r2SCAN predicts that Cu2ZnSnTe2Se2 in C2 has a total magnetic moment per formula unit of 0.00 μB. r2SCAN+rVV10 predicts that cubic InVF3 in Pm-3m has a magnetic moment per formula unit of 0.00 μB. r2SCAN gives tetragonal Ir5PtBe3 in I4mm a magnetic moment of 0.00 μB/formula unit. r2SCAN predicts that trigonal PbHg2Sc3Hf3N5 in P3m1 has a total magnetic moment per formula unit of 0.00 μB. PBEsol predicts that orthorhombic BaAuPbSn in Cmcm has a total spin moment per formula unit of 0.00 μB. r2SCAN+rVV10 predicts that KVO3 in C2/c has a magnetic moment of 0.00 μB/formula unit. r2SCAN predicts that orthorhombic CaPdIn4 in Pmma has a total magnetic moment of 0.00 μB/formula unit. PBE+U predicts that lacunar spinel GaV4Se8 in F-43m has a magnetic moment of 7.00 μB/formula unit. revPBE gives Heusler MnCo2Ga a total magnetization of 4.08 μB per formula unit. HSE06 gives tetragonal Mg2YFe2 in I4/mmm (remark: another spin order may be lower) a net magnetic moment of 5.17 μB per formula unit. PBE predicts that tetragonal Cs2CaAuBi in P4/nmm has a total magnetization of 0.00 μB per formula unit. r2SCAN gives triclinic RbAu3Sn2 in P-1 a total spin moment of 0.00 μB/formula unit. r2SCAN+rVV10 gives trigonal Mn2PtS3Cl2 in P-3m1 a magnetic moment of 0.00 μB/formula unit. HSE06+D3 predicts that monoclinic LiNbMoS4 in P2/m has a magnetic moment per formula unit of 0.00 μB. r2SCAN+rVV10 gives trigonal Rb2PtC2 in P-3m1 a magnetic moment of 0.00 μB/formula unit. r2SCAN predicts that orthorhombic MgCN2 in Pnnm has a total spin moment of 0.00 μB per formula unit. PBEsol+SOC gives NbCo2Si in Fm-3m a magnetic moment per formula unit of 1.68 μB. PBEsol gives cubic CoNi3S4 in P-43m a total magnetic moment of 1.43 μB/formula unit. PBE predicts that CoAg in P-6m2 (remark: another spin order may be lower) has a magnetic moment per formula unit of 1.74 μB. LDA predicts that tetragonal Co2FeSi in P42/mmc (remark: another spin order may be lower) has a total magnetic moment of 4.71 μB per formula unit. LDA predicts that trigonal RbMnVCl6 in P312 (remark: another spin order may be lower) has a total spin moment per formula unit of 7.00 μB. r2SCAN+rVV10 gives tetragonal MgGa2Te4 in I-4 a total magnetic moment per formula unit of 0.00 μB. r2SCAN+rVV10 predicts that trigonal MoRuIrO6 in P3m1 (remark: another spin order may be lower) has a total magnetization of 1.91 μB per formula unit. r2SCAN gives tetragonal FeGa2Se4 in I-4 a total magnetic moment per formula unit of 0.00 μB.